Calculated properties

Ca3Au2Zn4 [C2/m] by r²SCAN → bare Drude plasma energy 5.65 eV, minimum Drude plasma frequency over polarization directions 5.06 eV, lowest plasmon energy ħω_pl 3.99 eV, width of the transparent window on the high-energy side of the plasmon 0.00 eV, localized surface plasmon resonance quality factor −ε1/ε2 at 633 nm 1.6, αs (opaque sample) 25 %
NiMn2Cl6 (nickel manganese chloride) [No. 12] by r2SCAN+U+rVV10 → net magnetic moment μ 0.00 μB/atom